Calculated properties

AlSc₃N₄ (R3̄m) by LDA => conventional cell volume (hexagonal axes) 245.4 Å³, number of formula units Z 3
Al₂CuNi₃ (P3m1) by r2SCAN => conventional cell volume (Z = 1) 72.30 Å³
Sn₂Si₃C₂Ge₃ (R3m) by SevenNet-l3i5 (machine-learned potential) (remark: doubtful: it relaxed to a cell whose proportions differ from the given one's by over 8%) => conventional cell volume (hexagonal axes, 30 atoms) 575.5 Å³, volume per atom 19.18 Å³
WHfO₄ (Pc) by PET-OMat-S (machine-learned potential) => conventional cell volume 139.8 Å³, number of atoms in the cell 12
AlGa₂Pd₄Mg (R3̄m) by r2SCAN => conventional cell volume (hexagonal axes, 24 atoms) 351.8 Å³
Sn₅SiGe₆ (P31m) by PBE => conventional cell volume (Z = 1) 341.1 Å³
Zn₄InMgCa (I4̄m2) by PET-MAD-S 1.6 (machine-learned potential) => conventional cell volume 268.6 Å³, number of formula units Z 2
Sb₂Se₂BrCl (Pm) by rVV10 => conventional cell volume 177.9 Å³, number of formula units Z 1
InPt₂Ca₂ (C2/c) by r2SCAN => conventional cell volume (20 atoms) 452.7 Å³
SiBCP (R3m) by r2SCAN => conventional cell volume (hexagonal axes) 134.9 Å³, number of atoms in the cell 12
Zn₂Au₄Y₃La₃ (I4/mmm) by PBEsol => conventional cell volume 574.0 Å³, number of atoms in the cell 24, volume per atom 23.92 Å³
InCrHf₂ (P4/mmm) by PET-OMat-S (machine-learned potential) => conventional cell volume (4 atoms) 77.22 Å³
lakargiite (ZrCaO₃) by HSE06 => conventional cell volume (Z = 4) 257.0 Å³
Ni₂Mn₂SbTe (F4̄3m) by r2SCAN => conventional cell volume (96 atoms) 1671 Å³
Zn₄Cu₃Pt (I4/mmm) by r2SCAN => conventional cell volume 207.0 Å³, number of atoms in the cell 16, volume per atom 12.94 Å³
Ni₂SeS (Pmmn) by r2SCAN+rVV10 => conventional cell volume (8 atoms) 119.0 Å³
Re₆CN (P6̄m2) by r2SCAN => conventional cell volume (Z = 1) 98.64 Å³, volume per atom 12.33 Å³
V₂NiO₆ (Amm2) by r2SCAN => conventional cell volume 256.3 Å³, number of atoms in the cell 18, volume per atom 14.24 Å³
TiAgTe₂ (Cm) by MACE-MPA-0 (machine-learned potential) => conventional cell volume 213.2 Å³, number of formula units Z 2
NiHfGe (F4̄3m) by PET-OMat-S (machine-learned potential) => conventional cell volume (12 atoms) 199.9 Å³
β1-NdMg₃ by PBEsol => conventional cell volume 400.9 Å³, number of formula units Z 4
TiMn2Pt3Sb3 (Amm2) by r2SCAN => conventional cell volume 338.8 Å³, number of formula units Z 2
AlGa₂In₂As₅ (I4̄m2) by r2SCAN+rVV10 => conventional cell volume 493.5 Å³, number of formula units Z 2
Bi₈Pt₃Ca₄ (P4̄m2) by r2SCAN+rVV10 => conventional cell volume (Z = 1) 406.8 Å³, volume per atom 27.12 Å³
Pt₂Nb₅ (I4/mmm) by MACE-MPA-0 (machine-learned potential) => conventional cell volume 244.7 Å³, number of formula units Z 2
Ga₅PdSc (P4/mmm) by MS1 => conventional cell volume (7 atoms) 119.7 Å³, volume per atom 17.10 Å³
Cu₇Pd (Fm3̄m) by HSE06 => conventional cell volume 397.5 Å³, number of atoms in the cell 32, volume per atom 12.42 Å³
Ca₃N₂ (P3̄m1) by SOGGA => conventional cell volume 84.18 Å³, number of atoms in the cell 5
ZnPdTi₂ (I4/mmm) by HSE06 => conventional cell volume (8 atoms) 122.9 Å³, volume per atom 15.37 Å³
AgTa₄ (C2/m) by r2SCAN => conventional cell volume (40 atoms) 717.6 Å³
α-Sm₂S₃ (Pnma) by r2SCAN => conventional cell volume (Z = 4) 458.2 Å³
CoHPO₃·H₂O (Pca2₁) by r2SCAN+U+rVV10 => conventional cell volume (72 atoms) 704.2 Å³